DFT results

Y2NiGa7 (P4mm) / r2SCAN / interband imaginary permittivity ε″ at 3 eV 17 / interband imaginary permittivity ε″ at 5 eV 8.7
Zr2Al4C5 (R-3m) / r2SCAN / interband imaginary permittivity ε″ at 0.5 eV 9.9 / interband imaginary permittivity ε″ at 0.75 eV 5.0 / interband imaginary permittivity ε″ at 1 eV 6.8 / interband imaginary permittivity ε″ at 1.25 eV 9.6 / interband imaginary permittivity ε″ at 1.5 eV 9.6 / interband imaginary permittivity ε″ at 2 eV 14
BaPt2Ga5 (Immm) / r2SCAN / interband imaginary permittivity ε″ at 0.5 eV 29 / interband imaginary permittivity ε″ at 0.75 eV 32 / interband imaginary permittivity ε″ at 1 eV 38 / interband imaginary permittivity ε″ at 1.25 eV 37 / interband imaginary permittivity ε″ at 1.5 eV 34 / interband imaginary permittivity ε″ at 2 eV 22
Ru2In2Ga (P4/mbm) / r2SCAN / interband imaginary permittivity ε″ at 3 eV 9.3 / interband imaginary permittivity ε″ at 5 eV 13
Sr2Pd4Bi3 (Cmce) / r2SCAN / interband imaginary permittivity ε″ at 3 eV 9.8 / interband imaginary permittivity ε″ at 5 eV 7.9
LaIr4Ga (P6/mmm) / r2SCAN / interband imaginary permittivity ε″ at 3 eV 18 / interband imaginary permittivity ε″ at 5 eV 7.9
Pd3Ag3Au2 (Pmmm) / r2SCAN / interband imaginary permittivity ε″ at 3 eV 11 / interband imaginary permittivity ε″ at 5 eV 4.6
Sr2Rh3PtSb4 (P-4m2) / r2SCAN / interband imaginary permittivity ε″ at 0.5 eV 52 / interband imaginary permittivity ε″ at 0.75 eV 41 / interband imaginary permittivity ε″ at 1 eV 31 / interband imaginary permittivity ε″ at 1.25 eV 24 / interband imaginary permittivity ε″ at 1.5 eV 14 / interband imaginary permittivity ε″ at 2 eV 8.8
La2NiPdCu (P21/m) / r2SCAN / interband imaginary permittivity ε″ at 3 eV 12 / interband imaginary permittivity ε″ at 5 eV 6.7
Cu6Se2S (C2/m) / r2SCAN / interband imaginary permittivity ε″ at 0.5 eV 0.61 / interband imaginary permittivity ε″ at 0.75 eV 3.3 / interband imaginary permittivity ε″ at 1 eV 6.4 / interband imaginary permittivity ε″ at 1.25 eV 6.7 / interband imaginary permittivity ε″ at 1.5 eV 7.6 / interband imaginary permittivity ε″ at 2 eV 11
antiperovskite Mn3PdN (Pm-3m) / r2SCAN / interband imaginary permittivity ε″ at 3 eV 14 / interband imaginary permittivity ε″ at 5 eV 7.2
AgGe3Te4 (Imm2) / r²SCAN+rVV10 / interband imaginary permittivity ε″ at 3 eV 17 / interband imaginary permittivity ε″ at 5 eV 3.7